DFT results

cubic HfMn4Ga [F-43m]
functional: r2SCAN
EFG V_zz (Hf): -5.76 ×10²¹ V/m²
Hf quadrupolar asymmetry parameter η_Q: 0.00
magnitude of e²qQ/h at the Hf site: 469 MHz
highest-frequency Hf NQR line: 101 MHz
EFG V_zz (Mn): -4.61 ×10²¹ V/m²
Mn quadrupolar asymmetry parameter η_Q: 0.60